Calculated properties

Q: What does r2SCAN give for Ce₂InGe₂ in P4/mbm, No. 127?
A: The calculated bandgap energy is 0.0 eV.